DFT results

monoclinic BaPdIn (C2/m, #12) by r2SCAN → unit cell volume 352.2 Å³, number of atoms in the cell 12
monoclinic In₄Al₂P₃As₃ (Cm, #8) by PBE → cell volume V (24 atoms) 621.4 Å³
orthorhombic Hf₂RuN₃ (Immm, #71) by r2SCAN → unit cell volume 133.4 Å³, number of formula units Z 2
Nb3Mo3RhAl (Pmm2) by r2SCAN+rVV10 → unit-cell volume 129.5 Å³, number of atoms in the cell 8